Simulation summary

| Formula | Symmetry | System | Theory | Remark | Result | measured |
|---|---|---|---|---|---|---|
| Mg3 O6 Se1 | R3̄ | - | r2SCAN meta-GGA | - | maximum phonon frequency 787 cm-1; highest Γ-point LO phonon wavenumber 787 cm-1; ⟨ωph⟩ 425 cm-1; TD derived from the average phonon frequency 816 K; largest gap in the phonon spectrum 46 cm-1; ZPE 79.1 meV per atom | - |
| As2 Se6 Sn3 | P3̄ | - | r2SCAN+rVV10 | - | D(EF) with spin-orbit interaction 0.018 per eV per atom | - |
| Mg2STe | R-3m | - | DFT (PBEsol) | - | atomic volume 21 Å³/atom | - |
| Au2 Ba1 Mg2 | I4/mmm | - | vdW-DF-C09 | - | atomic volume 25 Å³/atom | - |
| As₂Te₃ (arsenic tritelluride) | P3̄m1 | - | r2SCAN+rVV10 | - | shear modulus of elasticity 20 GPa; modulus of elasticity in tension 51 GPa | - |
| F6 Ga1 Li1 Sn1 | P312 | - | r2SCAN meta-GGA | - | magnitude of e²qQ/h at the Ga site 1.97 MHz; frequency of the uppermost Ga NQR line 0.985 MHz; electric field gradient (EFG) Vzz at tin nuclei -2.88 ×10²¹ V/m²; η of the EFG at Sn 0.00; electric field gradient (EFG) Vzz at fluorine nuclei 8.61 ×10²¹ V/m²; η of the EFG at F 0.43 | - |
| Gd2S3-type Y2O3 | Pnma | (102) surface, ending in Y over O, O, Y and 2 O | r2SCAN meta-GGA | - | surface energy per unit area 1.3 J m-2 | Y2O3 (cubic, Ia-3): mean surface energy = 1.66 J/m² (surface enthalpy) |
| Ag2 Ba1 Se1 Si1 Te3 | Cm | - | r2SCAN+rVV10 | - | DOS effective mass md* of the conduction band 0.42 mₑ; effective density of states in the conduction band at room temperature 6.9e+18 cm⁻³; E_CB2 − E_CB1 1.48 eV; hole eff. mass 0.37 mₑ; mdh* 0.37 mₑ; effective DOS Nv (T = 300 K) 5.7e+18 cm⁻³ | - |
| HfGeO4 | I41/amd | - | r2SCAN meta-GGA | - | rms displacement of Hf along c at 298 K 0.053 Å; Hf RMS displacement ⊥ c at 298 K 0.054 Å; rms displacement of Ge along c at 298 K 0.046 Å; Ge RMS displacement ⊥ c at 298 K 0.059 Å; rms displacement of O along c at 298 K 0.066 Å; O RMS displacement ⊥ c at 298 K 0.084 Å | - |
| Cl2 H4 Mn1 O2 | C2/m | -1.5% uniaxial strain along [001] | HSE06 hybrid DFT | not the ground state | calculated bandgap 5.0 eV | - |
| β-tin | - | +1% uniaxial strain along [001] | LDA+SOC | - | lowest zone-center optical phonon frequency (negative if imaginary) 47.25 cm-1 | - |
| Al1 Br1 S1 | P2₁3 | - | r2SCAN meta-GGA | - | atomic volume 28 Å³/atom | - |